We ran strained cells' stresses (r²SCAN+rVV10) on BiSb3Te6 in Pm and found that its longitudinal modulus, as AMSET was given it is 55 GPa.
We ran r2SCAN meta-GGA on alpha-Eu<sub>2</sub>GeS<sub>4</sub> and found that its elastic constant (C11) is 72.3 GPa, its elastic constant (C12) is 21.4 GPa, its elastic constant (C13) is 27.2 GPa, its elastic constant (C22) is 58.5 GPa, its elastic constant (C23) is 20.1 GPa and its elastic constant (C33) is 75.2 GPa.